{"formula": "Ba₂Zn₂GeSn", "sg": "P6̄m2", "case": "+3% uniaxial deformation along [0001], cell otherwise fixed", "xc": "HSE06", "DOS near EF (about ±0.2 eV) [states/eV per atom]": 0.199}